DFT results

According to PBEsol, MgZnSiO4 in P2/m has a cell volume V (14 atoms) of 126.2 Å³.
At the LDA level, CuCrTe2 in P-4m2 shows a unit cell volume of 102.8 Å³ and a number of formula units Z of 1.
At the PBEsol level, Cu3Co3Ni5 in Cm shows a unit-cell volume of 233.8 Å³ and a number of formula units Z of 2.
At the r2SCAN level, TiZr2As2 in P4/mbm shows a unit cell volume (Z = 2) of 183.5 Å³.